First-principles data

Within r²SCAN, intermetallic Mn5Ga (Cmmm) is found to have a ratio of the second-greatest to the greatest of the three principal plasma energies of 0.99, a share of sunlight that a flat surface absorbs of 45 %, a transmittance of daylight through a film 10 nm thick of 34 %, a plasmonic quality −ε1/ε2 at 633 nm of 0.00, a reflectance at 633 nm of 47 % and a contrast of the reflectance between polarisations at 633 nm of 7 points.
Within r2SCAN+U, the sodium cerium bromide Na3CeBr6 (C2) is found to have a mean Bader charge (Na) of 0.88 e, a mean Bader charge (Ce) of 1.99 e and a mean Bader charge (Br) of -0.77 e.
full-Heusler Fe2TiSi was studied in r²SCAN, where its highest phonon frequency equals 470 cm-1, its highest longitudinal phonon frequency at gamma equals 444 cm-1, its mean phonon frequency equals 298 cm-1, its Debye temperature of the mean phonon frequency equals 571 K, its widest phonon gap equals 0 cm-1 and its zero point energy equals 55.4 meV/atom.
Within r²SCAN, LiNbTe3O12 (P2) is found to have an energy above hull of 33 meV/atom, a cohesive energy of 4.34 eV/atom, a density of 5.21 g/cm³ and a formation energy with spin-orbit coupling of -1.451 eV/atom.
intermetallic Pd7Cu4Sn (P-3m1) was studied in r²SCAN, where its interband ε2 (0.5 eV) equals 55, its interband ε2 (0.75 eV) equals 38, its interband ε2 (1 eV) equals 32, its interband ε2 (1.25 eV) equals 27, its interband ε2 (1.5 eV) equals 21 and its interband ε2 (2 eV) equals 15.
NbPd14Au (P4/mmm) was studied in r²SCAN, where its resistivity times mean free path along worst axis equals 15.3 ×10⁻¹⁶ Ω m².
Within HSE06 + spin-orbit coupling, the barium chromium oxide Ba3CrO6 (Cmc2_1) (remark: The electrons are so heavy that they may hop rather than move in bands, which the calculation assumes) is found to have a undoped Seebeck coefficient with scattering by density of states (900 K) of 1070 μV/K.
Within r2SCAN+rVV10, the yttrium tungsten oxide Y6WO12 (R-3) is found to have a density of 5.94 g/cm³, an energy above competing phases of -10 meV/atom and a cohesive energy of 7.29 eV/atom. In experiments on Y6WO12 (Fm-3m), the density is 6000 kg/m³.